First-principles data

compound; space group; system; theory; remark; result
Sb2Te3; No. 164; free carriers (electrons); HSE06+SOC; -; highest power factor over relaxation time (with a coefficient of at least 100 microvolt per K, 300 K) 4.6 ×10¹⁰ W/(m K² s)
IrTi4Zr; No. 12; (100) facet, 12.1 Å thick; rev-vdW-DF2; doubtful: it includes the strain energy of another functional's geometry; surface energy 2.50 J/m2